{"compound": "Pt2Pd2In", "space_group": "Immm, No. 71", "method": "rev-vdW-DF2", "remark": "doubtful: it includes the strain energy of another functional's geometry", "formation energy [eV atom⁻¹]": -0.21}
{"compound": "Sr3Ag2S4", "space_group": "R-3m, No. 166", "method": "r2SCAN+rVV10", "formation energy [eV atom⁻¹]": -1.70}
{"compound": "bismuth cobaltate", "space_group": "Pnma, No. 62", "method": "r2SCAN+U", "formation energy [eV atom⁻¹]": -1.21}
{"compound": "WNi", "space_group": "Pmma, No. 51", "method": "RPA@r2SCAN", "remark": "doubtful: it includes the strain energy of another functional's geometry", "formation energy [eV atom⁻¹]": 0.10}
{"compound": "NiUO4", "space_group": "I41md, No. 109", "method": "r2SCAN+U", "formation energy [eV atom⁻¹]": -2.63}
{"compound": "cuprous aluminum tetrabromide", "space_group": "I-4, No. 82", "method": "DFT (LDA)", "remark": "doubtful: it includes the strain energy of another functional's geometry", "formation energy [eV atom⁻¹]": -1.07}
{"compound": "LiLa2FeO6", "space_group": "R-3, No. 148", "method": "r2SCAN+U", "formation energy [eV atom⁻¹]": -2.76}
{"compound": "LaLuCu2O2Te2", "space_group": "P4mm, No. 99", "method": "DFT-PBEsol", "formation energy [eV atom⁻¹]": -1.83}
{"compound": "Na5SnAs3", "space_group": "P21/c, No. 14", "method": "DFT-r2SCAN", "formation energy [eV atom⁻¹]": -0.56}
{"compound": "ordered Ba0.5Sr0.5Pb3", "space_group": "P3m1, No. 156", "method": "DFT-r2SCAN", "formation energy [eV atom⁻¹]": -0.46}
{"compound": "Hf4AuGaC2", "space_group": "P-6m2, No. 187", "method": "DFT-r2SCAN", "formation energy [eV atom⁻¹]": -0.81}
{"compound": "lithium metagermanate", "space_group": "Cmc21, No. 36", "method": "r2SCAN+D3", "formation energy [eV atom⁻¹]": -2.17}